Heusler TbCu₂In(110) surface by r2SCAN+rVV10 => γ_surf 1.58 J/m^2